Formula  Space group  Theory  Remark  Total magnetic moment [μB per formula unit]
PtNi5  P-6m2  AM05+SOC  another spin order may be lower  3.50
ZnBaOSe  Cmcm, orthorhombic  DFT-HSE06  -  0.00
Fe2K3F9  P-62c, hexagonal  DFT-r2SCAN  another spin order may be lower  10.00
Au15Ag40Li  P1, triclinic  DFT-r2SCAN  -  0.00
Pt7Co  Fm-3m, cubic  DFT-HSE06  doubtful  4.98
TcIrSrO6  P-31c, trigonal  DFT-r2SCAN  -  0.00
ScTaS2  P-6m2  DFT-r2SCAN  -  0.00
Pt7Rb2  P-3m1, trigonal  DFT-r2SCAN  -  0.00